{"formula": "Pd8Zn2P", "sg": "P4/mmm", "xc": "DFT (r2SCAN)", "average volume per atom [Å^3/atom]": 15}
{"formula": "La2Ag4In5", "sg": "Immm, no. 71", "xc": "DFT (r2SCAN)", "In 5s orbital occupancy per atom": 1.2, "indium 5s band centre (filled states only, Fermi level at zero) [eV]": -5.71, "In 5p orbital occupancy per atom": 2.3, "indium 5p band centre (filled states only, Fermi level at zero) [eV]": -2.73}
{"formula": "Cs3Br2Cl", "sg": "Immm, no. 71", "xc": "r²SCAN+rVV10", "Cl NQCC (absolute value) [MHz]": 0.860, "highest zero-field quadrupole resonance frequency of the Cl nuclei [MHz]": 0.468}
{"formula": "Y9In3O2", "sg": "P-3m1", "xc": "MACE-MPA-0 (machine-learned potential)", "lowest Γ-point phonon frequency excluding acoustic modes (imaginary reported as negative) [cm-1]": 58.37}
{"formula": "ordered Sc0.5In0.5N", "sg": "P-3m1, no. 164", "xc": "PET-OMAD-S (machine-learned potential)", "E_form [eV atom⁻¹]": -1.0}
{"formula": "silicon-I", "case": "Sb–vacancy pair (V(Si)–Sb(Si))", "xc": "DFT (r2SCAN)", "remark": "at or just beyond a band edge in HSE06", "(+/2+) double donor level above the valence band [eV]": -0.16}
{"formula": "Na2CuRhCl6", "sg": "R3", "xc": "hybrid DFT (HSE06)", "theoretical lowest direct band-gap energy E_dir [eV]": 2.927}
{"formula": "Ti2PdN", "sg": "R-3m, no. 166", "xc": "DFT (PBEsol)", "remark": "doubtful: the average over energy may be far from the value at the Fermi level itself, and can even change the other way", "mean density of states in a window of roughly ±0.4 eV centred on E_F [states/eV per atom]": 0.654}
{"formula": "CuAu2Zn", "sg": "P4/mmm, no. 123", "xc": "DFT (r2SCAN)", "zz component of the Cu electric-field-gradient tensor in its principal axis system [×10²¹ V/m²]": -1.26, "η of the EFG at Cu": 0.00, "Cu NQCC (absolute value) [MHz]": 6.73, "highest zero-field quadrupole resonance frequency of the Cu nuclei [MHz]": 3.36, "η of the EFG at Zn": 0.00}
{"formula": "Cu2CdGeTe2S2", "sg": "C2, no. 5", "case": "Cu vacancy (V(Cu))", "xc": "r²SCAN with HSE06 band edges", "(−/0) acceptor level above the valence band [eV]": 0.04, "(−/0) acceptor level below the conduction band [eV]": 1.01}
{"formula": "Ag3AsS3", "sg": "R3c", "case": "neutral Ag vacancy, Ag-rich", "xc": "DFT (r2SCAN)", "unrelaxed formation energy E_f [eV]": 0.53}
{"formula": "BeCN2", "sg": "I-42d", "case": "(110) surface, 10.9 Å film", "xc": "DFT (r2SCAN)", "surface electron affinity [eV]": 2.0}